Calculated properties

Pm-3m HoTl(110) on Fm-3m LiCl(100)
functional: r²SCAN+rVV10
remark: this method failed a lab check: work of separation
work of separation (WoS): 0.613 J/m2

Pm-3n Nb3Sn(110) on P63mc AlN(11-20)
functional: r²SCAN+rVV10
remark: this method failed a lab check: work of separation
work of separation (WoS): 3.28 J/m2

Te(101̄0) grown on InGa₃N₄(010) [wurtzite (11-20)]
functional: r²SCAN+rVV10
work of separation (WoS): 0.75 J/m2
shortest film–substrate distance: 2.23 Å
potential step due to the interface dipole: -0.39 eV

Al(111) grown on WP₂(111), coincidence cell 4
functional: r²SCAN+rVV10
work of separation (WoS): 2.17 J/m2
shortest film–substrate distance: 2.29 Å
contact potential difference V_CPD: -0.577 eV

Au(100) grown on ScRh₃(100)
functional: r²SCAN+rVV10
work of separation (WoS): 3.67 J/m2
shortest film–substrate distance: 2.73 Å
contact potential difference V_CPD: 0.67 eV

Ir(001)/Sb₂O₃(100) interface
functional: r²SCAN+rVV10
remark: this method failed a lab check: a work of adhesion's change between two substrates
interfacial cleavage energy: 1.22 J/m2
adhesion work (no more than twice the surface energy of the metal): 1.22 J/m2
Young contact angle θ_Y: 131 °

LiB₃O₅(100) grown on triclinic HfZrO₄(001) [baddeleyite (001)]
functional: r²SCAN+rVV10
work of separation (WoS): 1.11 J/m2
shortest film–substrate distance: 1.46 Å
potential step due to the interface dipole: 0.21 eV

ScAl₃(110) grown on NiAs(101̄0)
functional: r²SCAN+rVV10
work of separation (WoS): 2.31 J/m2
shortest film–substrate distance: 2.47 Å
contact potential difference V_CPD: -1.49 eV

R-3m Sb(0001) on Pm-3m LaAlO3(110)
functional: r²SCAN+rVV10
remark: this method failed a lab check: work of separation
work of separation (WoS): 0.40 J/m2

Sn(100) grown on Ti(101̄0), coincidence cell 2
functional: r²SCAN+rVV10
work of separation (WoS): 3.09 J/m2
shortest film–substrate distance: 2.70 Å
contact potential difference V_CPD: 0.0331 eV

MoSi₂(101) grown on Pd₂Si(0001)
functional: r²SCAN+rVV10
work of separation (WoS): 3.05 J/m2
shortest film–substrate distance: 2.31 Å
contact potential difference V_CPD: 0.43 eV

P63/mmc K3Sb(0001) on Pnma GdAlO3(110)
functional: r²SCAN+rVV10
work of separation (WoS): 0.84 J/m2
shortest film–substrate distance: 2.51 Å
potential step due to the interface dipole: -0.81 eV

TlBr(110) grown on BaB₂Se₆(001)
functional: r²SCAN+rVV10
work of separation (WoS): 0.299 J/m2
shortest film–substrate distance: 3.38 Å
potential step due to the interface dipole: -0.665 eV

AgAlSe₂(101) grown on Bi₂O₂Se(112)
functional: r²SCAN+rVV10
work of separation (WoS): 0.60 J/m2
shortest film–substrate distance: 2.37 Å
potential step due to the interface dipole: 0.96 eV

NiS(112̄0) grown on Ba₂ZnN₂(001)
functional: r²SCAN+rVV10
remark: this method failed a lab check: work of separation
work of separation (WoS): 1.18 J/m2

WSi₂(001) grown on Ag₂MoO₄(110)
functional: r²SCAN+rVV10
remark: this method failed a lab check: work of separation
work of separation (WoS): 2.18 J/m2

Fm-3m Cu(111) on P-6m2 TaN(11-20)
functional: r²SCAN+rVV10
work of separation (WoS): 3.05 J/m2
shortest film–substrate distance: 2.02 Å
contact potential difference V_CPD: 0.303 eV

Pt(110) grown on AgInTe₂(110)
functional: r²SCAN+rVV10
remark: this method failed a lab check: work of separation
work of separation (WoS): 2.35 J/m2

Cmcm InPO4(010) on P-3m1 CaMg2N2(10-11)
functional: r²SCAN+rVV10
work of separation (WoS): 1.17 J/m2
shortest film–substrate distance: 1.96 Å
potential step due to the interface dipole: 3.63 eV

Cd(OH)₂ bilayer
functional: r²SCAN+rVV10
reversible work of separation per unit interface area: 0.565 J/m2
tangential interface stiffness (K_t): 47.6 GPa/nm
vertical separation Δz from the lower layer's top atom to the upper layer's bottom atom: 0.441 Å

P6/mmm ScB2(11-20) on Pbcm TlF(100)
functional: r²SCAN+rVV10
remark: this method failed a lab check: work of separation
work of separation (WoS): 0.896 J/m2

P-3m1 CaMg2Bi2(0001) on Pnma MoO3(100)
functional: r²SCAN+rVV10
work of separation (WoS): 1.16 J/m2
shortest film–substrate distance: 1.95 Å

NaF(100) grown on LiF(100)
functional: r²SCAN+rVV10
work of separation (WoS): 0.269 J/m2
shortest film–substrate distance: 2.03 Å
potential step due to the interface dipole: -0.381 eV

TiSi(110) grown on Ta₅Ge₃(110)
functional: r²SCAN+rVV10
work of separation (WoS): 4.25 J/m2
shortest film–substrate distance: 2.52 Å
contact potential difference V_CPD: -0.00619 eV